Simulation summary

At the r²SCAN+rVV10 level, C95Si5 glass (ρ = 2.355 g/cm³) (remark: a learned potential made the glass) shows a Young modulus of 295 GPa, an average atomic coordination of 3.23, an average distance between bonded atoms of 1.501 angstrom, a formation energy per atom (E_form) of 0.581 eV atom⁻¹ and a pressure of -1.8 GPa.

According to r²SCAN+rVV10, C63Si37 glass (ρ = 2.008 g/cm³) (remark: a learned potential made the glass) has a Young modulus of 139.534 GPa, an average distance between bonded atoms of 1.824 angstrom, a formation energy per atom (E_form) of 0.520 eV atom⁻¹ and a pressure of -5.004 GPa.

According to r²SCAN+rVV10, C0.83H0.17 glass (ρ = 1.867 g/cm³) (remark: a learned potential made the glass) has a Young modulus of 158.744 GPa, an average atomic coordination of 3.117, an average distance between bonded atoms of 1.440 angstrom, a formation energy per atom (E_form) of 0.409 eV atom⁻¹ and a pressure of -0.069 GPa.

According to r²SCAN+rVV10, N36Si64 glass (ρ = 2.362 g/cm³) (remark: a learned potential made the glass) has a Young modulus of 146.792 GPa, an average atomic coordination of 3.560, an average distance between bonded atoms of 2.017 angstrom, a formation energy per atom (E_form) of -0.489 eV atom⁻¹ and a pressure of -5.901 GPa.

According to r²SCAN+rVV10, amorphous B80H20 at 2.102 g/cm³ (remark: a learned potential made the glass) has a Young modulus of 266.448 GPa, an average atomic coordination of 6.076, an average distance between bonded atoms of 1.772 angstrom, a formation energy per atom (E_form) of 0.110 eV atom⁻¹ and a pressure of 5.497 GPa.

According to r²SCAN+rVV10, C40N24Si36 glass (ρ = 2.122 g/cm³) (remark: a learned potential made the glass) has a Young modulus of 135.701 GPa, an average atomic coordination of 3.220, an average distance between bonded atoms of 1.761 angstrom, a formation energy per atom (E_form) of 0.034 eV atom⁻¹ and a pressure of -3.653 GPa.